AlPtCoSc in #216; r2SCAN + SOC; orbital magnetic moment of platinum with spins along the a axis: 0.003 Bohr magnetons
La3AlVSe7 in P63; r2SCAN + SOC; orbital moment μL of V for spins parallel to the c axis: -0.010 Bohr magnetons; orbital magnetic moment of vanadium with spins along the a axis: -0.010 Bohr magnetons
Al4CuNi15 in #123; r2SCAN + SOC; orbital moment μL of Cu for spins parallel to the c axis: 0.008 Bohr magnetons; orbital magnetic moment of copper with spins along the a axis: 0.005 Bohr magnetons
RuMn3Ti2 in #194; r2SCAN + SOC; orbital magnetic moment of titanium with spins along the a axis: -0.006 Bohr magnetons; orbital moment μL of Ti for spins parallel to the c axis: -0.006 Bohr magnetons